With HSE06, we obtain for In_Ge at the Al(001)/Ge(001) interface (areal density 1.55 × 10¹⁴ cm⁻²) (remark: an idealized interface; the same calculation in r2SCAN failed its lab check) a total energy with the impurity replacing Ge in the interior of Ge minus that with it at the main interface site of 0.93 eV, an E(Ge site, 3rd atomic layer of Ge) − E(main interface site) of 0.52 eV and a ΔE (substituting for Ge in Ge atomic layer 2, relative to the main interface site) of 0.00 eV.
Calculations on Y3Si5(0001)/Si(111) contact with In dopant atoms on interfacial Si sites (areal density 1.3 × 10¹⁴ cm⁻²) with r²SCAN (remark: a nearly equal site gives another shift; an idealized interface; this method failed its lab check) yield a total energy with the impurity replacing Si in the interior of Si minus that with it at the main interface site of 0.97 eV, an energy for Si-site substitution in the sixth atomic plane of Si with respect to the main interfacial site of 0.84 eV, an E(Si site, 3rd atomic layer of Si) − E(main interface site) of 0.58 eV, a ΔE (substituting for Si in Si atomic layer 2, relative to the main interface site) of 0.00 eV, an energy of the substitutional solute in the first atomic layer on the Si side, relative to the primary interface site of 0.18 eV and an energy difference ΔE (Si site in the 2nd Y3Si5 atomic plane minus main interfacial site) of 0.10 eV.